Calculated properties

1. HoFeC2 (Amm2): DFT-r2SCAN atomic volume 12.1 Å^3/atom